First-principles data

Within r2SCAN meta-GGA, orthorhombic Au2Pd3Zr [Cmmm, no. 65] is found to have a permittivity at 633 nm (ε1) of 5.0 and a permittivity at 633 nm (ε2) of 23.
orthorhombic Al5Co6Ti [Cmmm, no. 65] was studied in DFT (PBEsol), where its volume equals 11.5 Å³/atom.
Within r2SCAN+rVV10, SrAl2Te2Se2 [Cccm] (at 600 K) is found to have a lattice thermal conductivity within one 100 nm grain (a) of 0.86 W/(m K), a lattice thermal conductivity within one 100 nm grain (b) of 0.41 W/(m K) and a lattice thermal conductivity within one 100 nm grain (c) of 0.39 W/(m K).
Ca2CdO3 [P-3m1] was studied in DFT (PBEsol), where its lowest optical phonon at the zone centre (negative if imaginary) equals 107.3 cm⁻¹, its mean lattice thermal conductivity at 300 K equals 7.360 W/(m K), its lattice thermal conductivity across the c axis at 300 K equals 8.479 W/(m K), its lattice thermal conductivity along the c axis at 300 K equals 5.123 W/(m K) and its mean lattice thermal conductivity at 300 K with a single isotope of each element equals 7.473 W/(m K).
Within r2SCAN meta-GGA, orthorhombic Ca7Ge3N2 [Cmmm, no. 65] is found to have a magnetic moment of 0.00 μB/atom.
trigonal HfN3Y2 [P-3m1, no. 164] was studied in r2SCAN meta-GGA, where its mean Bader basin volume (Y) equals 12.8 Å³, its mean Bader basin volume (Hf) equals 11.4 Å³ and its mean Bader basin volume (N) equals 14.5 Å³.
Within r2SCAN with HSE06 band edges, the S_{Ge} defect in olivine-type GeMg2S4 (at the chemical potential limit most favorable to the defect) is found to have a formation energy with Fermi level at valence band top (charge +2) of -0.58 eV, a formation energy with Fermi level at valence band top (charge +1) of 0.98 eV, a formation energy with Fermi level at valence band top (charge 0) of 2.17 eV, a formation energy with Fermi level at valence band top (charge -1) of 4.45 eV and a formation energy with Fermi level at valence band top (charge -2) of 7.02 eV.
cubic AtCu [F-43m, no. 216] (temperature: 300) was studied in Boltzmann equation in r2SCAN+rVV10, where its mean width of the phonons, as a share of their frequency, at 300 K by the Boltzmann equation in r2SCAN equals 5.02 %.
Within r2SCAN meta-GGA, hexagonal C3Sr3Te [P-6m2, no. 187] is found to have a largest longitudinal e of 0.82 C/m², a largest longitudinal d of 27.6 pC/N, a largest shear d of 55.3 pC/N, a size of hydrostatic d of 0.0 pC/N, a largest longitudinal g of 172 mV m/N and a largest thickness coupling k2 of 6.6 %.
Within HSE06 hybrid DFT, the Si_{P} defect in trigonal AlGeP [P3m1, no. 156] (Wyckoff position 1c at (2/3, 1/3, 0.41)) is found to have a transition level above valence band (0/-1) of 0.04 eV and a transition level below conduction band (0/-1) of 1.25 eV.
Within HSE06 + spin-orbit coupling, holes in BaWN3 [C2/m] is found to have a Seebeck coefficient at 300 K (doping 1e+18 per cm³) of 695 μV/K, a Seebeck coefficient at 300 K (doping 1e+19 per cm³) of 497 μV/K, a Seebeck coefficient at 300 K (doping 1e+20 per cm³) of 307 μV/K and a Seebeck coefficient at 300 K (doping 1e+21 per cm³) of 150 μV/K.
Within r2SCAN+rVV10, FeSn2(CN)6 [P-3] is found to have an electron effective mass of 2.20 m_e.